Calculations on Ga1 O4 V1 in Cmcm, #63 with r2SCAN yield a compression modulus of 112 GPa.
With r2SCAN+rVV10, we obtain for Ca1 La1 Te2 in P4/mmm, #123 a compression modulus of 52 GPa.
As measured, As2S3 (amorphous) has a bulk modulus of 13 GPa. With r2SCAN+rVV10, we obtain for As2S3 in P-3m1 a compression modulus of 43 GPa.
Calculations on Rh1 Ru5 in Cmmm, #65 with r2SCAN yield a compression modulus of 325 GPa.
With r2SCAN+U, we obtain for Ca10 Co1 Cr9 O40 in I-4m2, #119 a compression modulus of 79 GPa.
Calculations on Ga1 Ge1 Sr1 Zn2 in I4mm, #107 with r2SCAN yield a compression modulus of 63 GPa.
With r2SCAN, we obtain for Ca3Sn in P63/mmc a compression modulus of 32 GPa.
Calculations on In1 S2 Ta1 in P-6m2, #187 with r2SCAN yield a compression modulus of 58 GPa.